Computed values

Within GGA-PBEsol, Nb1 P1 Si1 in #129 is found to have a cell volume V of 89.07 Å³ and a number of atoms in the cell of 6.